C3 Zr4 (P2/c) by DFT-r2SCAN => unit cell volume (Z = 2) 210.6 Å³, volume per atom 15.04 Å³
As1 Au1 Cs2 (Cmcm) by r2SCAN+rVV10 => unit cell volume (16 atoms) 565.9 Å³
Se2 Te2 Ti1 Zr1 (P3m1) by r2SCAN+rVV10 => cell volume V 159.3 Å³, number of formula units Z 1, volume per atom 26.55 Å³
Cl7 I1 Sr4 (Pm) by PET-OMat-S (machine-learned potential) => unit cell volume 338.0 Å³, number of formula units Z 1